First-principles data

- Au3ScO6 (P-1): r²SCAN Au a-axis RMS displacement at 298 K 0.075 Å, Au rms displacement from equilibrium along b, ⟨u_b²⟩^(1/2), at 298 K 0.067 Å, r.m.s. amplitude of thermal vibration of Au along the c-axis at T = 298 K 0.066 Å, Sc a-axis RMS displacement at 298 K 0.090 Å, Sc rms displacement from equilibrium along b, ⟨u_b²⟩^(1/2), at 298 K 0.074 Å, r.m.s. amplitude of thermal vibration of Sc along the c-axis at T = 298 K 0.074 Å
- CaF2 (P4_2/mnm, no. 136): r²SCAN r.m.s. amplitude of thermal vibration of Ca along the c-axis at T = 298 K 0.084 Å, square root of the mean-square displacement (MSD) of Ca along an axis normal to c at 298 K 0.110 Å, r.m.s. amplitude of thermal vibration of F along the c-axis at T = 298 K 0.109 Å, square root of the mean-square displacement (MSD) of F along an axis normal to c at 298 K 0.149 Å
- F2HLi (R-3m, no. 166): r²SCAN r.m.s. amplitude of thermal vibration of Li along the c-axis at T = 298 K 0.143 Å, square root of the mean-square displacement (MSD) of Li along an axis normal to c at 298 K 0.133 Å, r.m.s. amplitude of thermal vibration of H along the c-axis at T = 298 K 0.155 Å, square root of the mean-square displacement (MSD) of H along an axis normal to c at 298 K 0.153 Å, r.m.s. amplitude of thermal vibration of F along the c-axis at T = 298 K 0.116 Å, square root of the mean-square displacement (MSD) of F along an axis normal to c at 298 K 0.131 Å
- carlfriesite (CaO8Te3): r²SCAN O a-axis RMS displacement at 298 K 0.095 Å, O rms displacement from equilibrium along b, ⟨u_b²⟩^(1/2), at 298 K 0.086 Å, r.m.s. amplitude of thermal vibration of O along the c-axis at T = 298 K 0.087 Å
- HfMg2MnO6 (R3, no. 146): r²SCAN+U r.m.s. amplitude of thermal vibration of O along the c-axis at T = 298 K 0.071 Å, square root of the mean-square displacement (MSD) of O along an axis normal to c at 298 K 0.067 Å
- HO2SrV (P4/mmm, no. 123): r²SCAN r.m.s. amplitude of thermal vibration of Sr along the c-axis at T = 298 K 0.075 Å, square root of the mean-square displacement (MSD) of Sr along an axis normal to c at 298 K 0.077 Å, r.m.s. amplitude of thermal vibration of V along the c-axis at T = 298 K 0.062 Å, square root of the mean-square displacement (MSD) of V along an axis normal to c at 298 K 0.055 Å, r.m.s. amplitude of thermal vibration of O along the c-axis at T = 298 K 0.093 Å, square root of the mean-square displacement (MSD) of O along an axis normal to c at 298 K 0.070 Å
- Rh3Si2Y (Imma, no. 74): r²SCAN Si a-axis RMS displacement at 298 K 0.058 Å, Si rms displacement from equilibrium along b, ⟨u_b²⟩^(1/2), at 298 K 0.091 Å, r.m.s. amplitude of thermal vibration of Si along the c-axis at T = 298 K 0.066 Å
- OPSmZn (R-3m, no. 166): r²SCAN r.m.s. amplitude of thermal vibration of O along the c-axis at T = 298 K 0.075 Å, square root of the mean-square displacement (MSD) of O along an axis normal to c at 298 K 0.079 Å
- KN7P4 (Pnma, no. 62): r²SCAN N a-axis RMS displacement at 298 K 0.078 Å, N rms displacement from equilibrium along b, ⟨u_b²⟩^(1/2), at 298 K 0.073 Å, r.m.s. amplitude of thermal vibration of N along the c-axis at T = 298 K 0.074 Å
- CuNb2O6 (Pbcn): r²SCAN O a-axis RMS displacement at 298 K 0.079 Å, O rms displacement from equilibrium along b, ⟨u_b²⟩^(1/2), at 298 K 0.077 Å, r.m.s. amplitude of thermal vibration of O along the c-axis at T = 298 K 0.082 Å
- AlCuFeO4 (P4_122, no. 91): r²SCAN+U r.m.s. amplitude of thermal vibration of Cu along the c-axis at T = 298 K 0.144 Å, square root of the mean-square displacement (MSD) of Cu along an axis normal to c at 298 K 0.071 Å, r.m.s. amplitude of thermal vibration of Fe along the c-axis at T = 298 K 0.070 Å, square root of the mean-square displacement (MSD) of Fe along an axis normal to c at 298 K 0.069 Å, r.m.s. amplitude of thermal vibration of Al along the c-axis at T = 298 K 0.065 Å, square root of the mean-square displacement (MSD) of Al along an axis normal to c at 298 K 0.063 Å
- As4Sr5 (Cmce, no. 64): r²SCAN+rVV10 Sr a-axis RMS displacement at 298 K 0.100 Å, Sr rms displacement from equilibrium along b, ⟨u_b²⟩^(1/2), at 298 K 0.110 Å, r.m.s. amplitude of thermal vibration of Sr along the c-axis at T = 298 K 0.105 Å, As a-axis RMS displacement at 298 K 0.101 Å, As rms displacement from equilibrium along b, ⟨u_b²⟩^(1/2), at 298 K 0.102 Å, r.m.s. amplitude of thermal vibration of As along the c-axis at T = 298 K 0.103 Å
- Ag3Ca2O6Ru (C2/m, no. 12): r²SCAN Ag a-axis RMS displacement at 298 K 0.147 Å, Ag rms displacement from equilibrium along b, ⟨u_b²⟩^(1/2), at 298 K 0.145 Å, r.m.s. amplitude of thermal vibration of Ag along the c-axis at T = 298 K 0.085 Å, Ca a-axis RMS displacement at 298 K 0.078 Å, Ca rms displacement from equilibrium along b, ⟨u_b²⟩^(1/2), at 298 K 0.079 Å, r.m.s. amplitude of thermal vibration of Ca along the c-axis at T = 298 K 0.121 Å
- AcBi2K3S6 (C2/m, no. 12): r²SCAN+rVV10 Ac a-axis RMS displacement at 298 K 0.095 Å, Ac rms displacement from equilibrium along b, ⟨u_b²⟩^(1/2), at 298 K 0.093 Å, r.m.s. amplitude of thermal vibration of Ac along the c-axis at T = 298 K 0.105 Å, S a-axis RMS displacement at 298 K 0.110 Å, S rms displacement from equilibrium along b, ⟨u_b²⟩^(1/2), at 298 K 0.110 Å, r.m.s. amplitude of thermal vibration of S along the c-axis at T = 298 K 0.106 Å
- CdGeO3 perovskite (Pnma): r²SCAN Cd a-axis RMS displacement at 298 K 0.072 Å, Cd rms displacement from equilibrium along b, ⟨u_b²⟩^(1/2), at 298 K 0.073 Å, r.m.s. amplitude of thermal vibration of Cd along the c-axis at T = 298 K 0.068 Å, Ge a-axis RMS displacement at 298 K 0.053 Å, Ge rms displacement from equilibrium along b, ⟨u_b²⟩^(1/2), at 298 K 0.054 Å, r.m.s. amplitude of thermal vibration of Ge along the c-axis at T = 298 K 0.054 Å
- ClPrTe (P4/nmm, no. 129): r²SCAN+rVV10 r.m.s. amplitude of thermal vibration of Pr along the c-axis at T = 298 K 0.086 Å, square root of the mean-square displacement (MSD) of Pr along an axis normal to c at 298 K 0.088 Å, r.m.s. amplitude of thermal vibration of Te along the c-axis at T = 298 K 0.085 Å, square root of the mean-square displacement (MSD) of Te along an axis normal to c at 298 K 0.092 Å, r.m.s. amplitude of thermal vibration of Cl along the c-axis at T = 298 K 0.099 Å, square root of the mean-square displacement (MSD) of Cl along an axis normal to c at 298 K 0.095 Å